Task: estimate the DFT (PBEsol) result for Ba2O2Te [C2/m].
Answer: hole effective mass (harmonic mean over directions) 0.584 m_e, G_VRH 23.60 GPa, Young's modulus E in the Hill approximation 60.71 GPa, Poisson's ratio (Hill) 0.286 and v_L (polycrystal) 3.702 km/s

Q: What does optB88-vdW give for In substituting for Al in tetragonal AlCo3Ge4Y2 [P-4m2] (1 in 4) (remark: doubtful)?
A: The total spin moment m_s of the cell is 1.787 Bohr magnetons.

Q: What does PET-OMAD-S (machine-learned potential) give for monoclinic Mg4PbPd6Sn [C2/m]?
A: The transverse elastic wave velocity in the polycrystal is 1.836 km/s and the elastic Debye temperature θ_D is 242.2 K.

Q: What does r2SCAN meta-GGA give for C15 Ir2Lu?
A: The ε_1 at 633 nm is -2.2 and the imaginary part of the dielectric constant at a wavelength of 633 nm is 40.

Task: estimate the r2SCAN + SOC result for orthorhombic AgF4LiMg [Imma].
Answer: spin splitting ΔE_VB 0.00 meV, valence-band spin-splitting coefficient α 0.00 eV Å, spin-splitting energy ΔE (CB) 0.00 meV and SOC-induced spin-splitting parameter α (conduction band) 0.00 eV Å

Task: estimate the r2SCAN meta-GGA result for PuPd2Si2 [I4/mmm].
Answer: Pu spin moment magnitude (with SOC) 4.64 Bohr magnetons

Task: estimate the HSE06 hybrid DFT result for tetragonal CeFN [P4/nmm].
Answer: computed minimum direct band gap 2.56 eV and computed E_g (with SOC) 2.39 eV

Task: estimate the r2SCAN + SOC result for holes in monoclinic RhBr3 (rhodium(III) bromide) [C2/m] (remark: The undoped crystal's own electrons and holes change the coefficient by 10 μV/K or more up to 10¹⁸ per cm³ at 900 K, and the second set's often at heavier doping and lower temperature too. Those values hang on the gap, and on giving electrons and holes the same relaxation time. r2SCAN usually makes a gap too narrow. HSE06 gives these bands a gap of 2.49 eV).
Answer: Seebeck coefficient at 900 K and a carrier concentration of 1e+18 cm⁻³ 730 μV/K, Seebeck coefficient at 900 K and a carrier concentration of 1e+19 cm⁻³ 600 μV/K, Seebeck coefficient at 900 K and a carrier concentration of 1e+20 cm⁻³ 403 μV/K and Seebeck coefficient at 900 K and a carrier concentration of 1e+21 cm⁻³ 205 μV/K

Q: What does r2SCAN + SOC give for orthorhombic CoIrRuV [Pmmm]?
A: The magnetic anisotropy constant K is 0.58 MJ/m³ and the MAE is 0.19 meV per magnetic atom.

Q: What does r2SCAN meta-GGA give for the tetragonal FePd6Ta(100) surface [P4/mmm]?
A: The surface energy γ is 2.01 J/m2.

Task: estimate the DFT (PBEsol) result for orthorhombic PtGe2 (platinum digermanide) [Pnnm].
Answer: lowest zone-centre optic mode frequency (negative when imaginary) 73.16 cm-1

Task: estimate the r2SCAN meta-GGA result for hexagonal RhTaZn [P63/mmc].
Answer: bulk modulus B 213 GPa

Q: What does r2SCAN, without spin-orbit coupling, over all directions give for CaPb3Se4 [Cmmm]?
A: The effective mass of electrons is 0.18 m_e.

Q: What does r2SCAN+rVV10 give for monoclinic Cl4NaSc [C2/c]?
A: The first-neighbor distance r(Sc–Cl) is 2.40 angstrom and the first-neighbor distance r(Na–Cl) is 2.72 angstrom.

Q: What does r2SCAN+U and HSE06 give for PrCrTeO6 [P-31c]?
A: The wavenumber of the most intense infrared band is 464 cm-1, the integrated molar absorption coefficient of the strongest IR band is 2445 km/mol, the total integrated IR intensity is 6778 km/mol and the highest polar LO phonon frequency is 741 cm-1.

Q: What does r2SCAN meta-GGA give for Cu2ZrIn [Fm-3m]?
A: The E_f is -0.28 eV per atom.

Task: estimate the r2SCAN meta-GGA result for rhombohedral Mg2Sc2Zn15 [R-3m].
Answer: σ_abs/V for a small spherical nanoparticle in water at λ = 400–700 nm 9.1 μm²/μm³ and σ_abs/V for a small spherical nanoparticle in water at λ = 700–1350 nm 4.4 μm²/μm³

Q: What does r2SCAN+rVV10 with HSE06 band edges give for a monoclinic CaTiSiO5 (100)/hexagonal K3P (10-11) heterostructure?
A: The ΔE_v (CaTiSiO5 relative to K3P) is -3.80 eV and the ΔE_c (CaTiSiO5 relative to K3P) is 0.07 eV.

Q: What does HSE06 + SOC give for the MgSe0.8125S0.1875–InP heterointerface on a (110) InP substrate?
A: The ΔE_v (MgSe0.8125S0.1875 relative to InP) is -1.458 eV, the computed band gap of MgSe0.8125S0.1875 is 3.602 eV and the computed band gap of InP is 1.384 eV.

Task: estimate the r2SCAN + SOC result for n-type conduction in hexagonal yttrium oxysulfide [P-3m1].
Answer: Seebeck coefficient at 900 K and a carrier concentration of 1e+18 cm⁻³ -656 μV/K, Seebeck coefficient at 900 K and a carrier concentration of 1e+19 cm⁻³ -458 μV/K, Seebeck coefficient at 900 K and a carrier concentration of 1e+20 cm⁻³ -265 μV/K and Seebeck coefficient at 900 K and a carrier concentration of 1e+21 cm⁻³ -111 μV/K

Task: estimate the r2SCAN meta-GGA result for CsHS2O7 [P-1].
Answer: average volume per atom 16.1 Å^3/atom

Task: estimate the r2SCAN meta-GGA result for rhombohedral Ir3Mg2Ta2 [R-3m].
Answer: average Bader charge of Mg 1.56 e, average Bader charge of Ta 1.53 e and average Bader charge of Ir -2.06 e

Task: estimate the HSE06 + SOC result for holes in beta-V2O5 [P21/m].
Answer: Seebeck coefficient at 900 K and a carrier concentration of 1e+18 cm⁻³ 854 μV/K, Seebeck coefficient at 900 K and a carrier concentration of 1e+19 cm⁻³ 656 μV/K, Seebeck coefficient at 900 K and a carrier concentration of 1e+20 cm⁻³ 458 μV/K and Seebeck coefficient at 900 K and a carrier concentration of 1e+21 cm⁻³ 262 μV/K

Task: estimate the HSE06 hybrid DFT result for tetragonal AlPd3 [I4/mcm] (remark: doubtful: it includes the strain energy of another functional's geometry).
Answer: E_f -0.80 eV per atom

Task: estimate the r2SCAN meta-GGA result for YRuB2 [Pnma].
Answer: Y 4d projected DOS at the Fermi level (states/eV per Y atom) 0.43, Ru 4d projected DOS at the Fermi level (states/eV per Ru atom) 1.30 and B 2p projected DOS at the Fermi level (states/eV per B atom) 0.32

Q: What does r2SCAN+rVV10 give for SrCa2P2 [P-3m1]?
A: The V_zz(Sr) is 0.32 ×10²¹ V/m², the EFG asymmetry parameter η at the Sr site is 0.00, the Sr NQCC (absolute value) is 2.37 MHz, the highest zero-field quadrupole resonance frequency of the Sr nuclei is 0.395 MHz, the V_zz(Ca) is 1.62 ×10²¹ V/m² and the EFG asymmetry parameter η at the Ca site is 0.00.

Task: estimate the HSE06 hybrid DFT result for monoclinic Cu3Se8V4 [Cm].
Answer: computed energy gap 0.00 eV

Task: estimate the r2SCAN+U result for rhombohedral BiMgMn2O6 [R3].
Answer: elastic stiffness constant C11 264 GPa, elastic stiffness constant C12 155 GPa, elastic stiffness constant C13 98.7 GPa, elastic stiffness constant C33 221 GPa, elastic stiffness constant C44 39.3 GPa and elastic stiffness constant C14 30.5 GPa

Task: estimate the r2SCAN meta-GGA result for tetragonal Pd6SnV [P4/mmm].
Answer: average volume per atom 15.3 Å^3/atom

Task: estimate the Stillinger-Weber (force field) result for HgTe [F-43m] (-1.5% biaxial strain in the (001) plane).
Answer: strain energy 2.339 meV per atom and mean biaxial stress (tension positive) -0.748 GPa

Q: What does r2SCAN+U give for orthorhombic MnUO4 (manganese uranate) [Imma]?
A: The total magnetic moment per atom is 0.83 μ_B/atom.

Q: What does r2SCAN+U give for In2CrF8 [C2/m]?
A: The effective mass of electrons is 0.52 m_e.